r2SCAN+rVV10 gives FeCoCs2Se4 [Fddd] a volume of the conventional unit cell of 2010 Å³, a number of formula units Z of 8 and a volume per atom of 31.40 Å³.

r2SCAN predicts that MgSc2H2 [I4/mmm] has a volume of the conventional unit cell of 146.1 Å³, a number of atoms in the cell of 10 and a volume per atom of 14.61 Å³.

rSCAN predicts that Al2Se2Te [I41md] has a unit cell volume of 576.5 Å³ and a number of formula units Z of 4.

r2SCAN+rVV10 gives Bi2Na4S [I4/mmm] a volume of the unit cell of 363.0 Å³, a number of atoms in the cell of 14 and a volume per atom of 25.93 Å³.

r2SCAN+D3 predicts that OsO4 [C2/c] has a volume of the conventional unit cell of 305.4 Å³ and a number of formula units Z of 4.

BEEF-vdW predicts that K2ReH9 [P-62m] has a unit cell volume (36 atoms) of 454.7 Å³ and a volume per atom of 12.63 Å³.

HSE06+D3 predicts that SnGa4Sb2Te [P-42m] has a unit-cell volume of 225.4 Å³ and a number of atoms in the cell of 8.

PET-OMAD-S (machine-learned potential) predicts that W2GaC [P63/mmc] has a volume of the conventional unit cell of 105.7 Å³ and a number of formula units Z of 2.

r2SCAN gives delafossite AlCuO2 [R-3m] a unit cell volume (hexagonal axes) of 118.7 Å³ and a number of formula units Z of 3.

rMS-RPBEl gives Ni4Y2Si2AsP [Amm2] a conventional cell volume (20 atoms) of 296.4 Å³.

optB86b-vdW predicts that WNb3S8 [R3m] has a volume of the conventional unit cell (hexagonal axes) of 679.3 Å³ and a number of atoms in the cell of 36.

vdW-DF2 predicts that PbMg2SiSb4 [I-4] has a volume of the unit cell (Z = 2) of 584.8 Å³ and a volume per atom of 36.55 Å³.